DFT results

DFT (r2SCAN) predicts that Y₂RhAu₃Ga₄ [P4̄m2] has a real part of the dielectric constant at a wavelength of 633 nm of -2.7 and an imaginary part of the relative permittivity at 633 nm of 15. DFT (r2SCAN) gives SrMg₁₁Zn [C2/m] a real part of the dielectric constant at a wavelength of 633 nm of -26 and an imaginary part of the relative permittivity at 633 nm of 16. DFT (r2SCAN) gives La2IrInC [P4/mmm] a real part of the dielectric constant at a wavelength of 633 nm of -7.6 and an imaginary part of the relative permittivity at 633 nm of 16. DFT (r2SCAN) predicts that La2Pd6Zn [P-3m1] has a real part of the dielectric constant at a wavelength of 633 nm of 6.3 and an imaginary part of the relative permittivity at 633 nm of 21. r²SCAN+rVV10 gives Sr₂HgBiP [P2₁/m] a real part of the dielectric constant at a wavelength of 633 nm of 14 and an imaginary part of the relative permittivity at 633 nm of 13. DFT (r2SCAN) gives HfPd₆Pt₅ [Immm] a real part of the dielectric constant at a wavelength of 633 nm of -13 and an imaginary part of the relative permittivity at 633 nm of 24. DFT (r2SCAN) predicts that YZrRu [P6̄2m] has a real part of the dielectric constant at a wavelength of 633 nm of 7.0 and an imaginary part of the relative permittivity at 633 nm of 24. DFT (r2SCAN) gives Sr2MgAu3Ga4 [P-4m2] a real part of the dielectric constant at a wavelength of 633 nm of -9.3 and an imaginary part of the relative permittivity at 633 nm of 18. DFT (r2SCAN) gives CaYPdAu [Amm2] a real part of the dielectric constant at a wavelength of 633 nm of -1.9 and an imaginary part of the relative permittivity at 633 nm of 12. DFT (r2SCAN) gives Nb₅Cr₄Ru [P4/mmm] a real part of the dielectric constant at a wavelength of 633 nm of 10 and an imaginary part of the relative permittivity at 633 nm of 34. DFT (r2SCAN) predicts that W₅Mo₇ [P2/m] has a real part of the dielectric constant at a wavelength of 633 nm of 3.9 and an imaginary part of the relative permittivity at 633 nm of 30. DFT (r2SCAN) predicts that RbOsIrP₂ [I4̄m2] has a real part of the dielectric constant at a wavelength of 633 nm of 12 and an imaginary part of the relative permittivity at 633 nm of 10.